RbNaZnSe2 in I-4m2 | mBEEF | cell volume (Z = 2): 275.9 Å³
SnGe2Te3 in P4/mmm | r2SCAN meta-GGA | cell volume: 343.9 Å³ | number of formula units Z: 2
rock-salt YAs in Fm-3m | r2SCAN meta-GGA | cell volume (Z = 4): 197.6 Å³
MgBePb2P4 in I-4 | r2SCAN meta-GGA | cell volume: 376.2 Å³ | number of atoms in the cell: 16 | volume per atom: 23.51 Å³
Nb7Cr in I4/mmm | MACE-MPA-0 (machine-learned potential) | cell volume (Z = 2): 277.4 Å³
Cs2PbSnGeTe4 in Cm | HSE06 hybrid DFT | cell volume (Z = 2): 707.5 Å³ | volume per atom: 39.31 Å³
Ba4SSe3 in Cmmm | DFT (PBEsol) | cell volume: 548.2 Å³ | number of formula units Z: 2
AgCu2Bi in F-43m | DFT (PBE) | cell volume (Z = 4): 289.9 Å³